Simulation summary

beta-VAg3O4 was studied in DFT-r2SCAN, where its 4d orbital population per Ag atom (occupied states) equals 9.9, its occupied Ag 4d band center relative to the valence band maximum equals -2.07 eV, its 3d orbital population per V atom (occupied states) equals 3.0, its occupied V 3d band center relative to the valence band maximum equals -4.12 eV, its 2p orbital population per O atom (occupied states) equals 4.9 and its occupied O 2p band center relative to the valence band maximum equals -3.65 eV.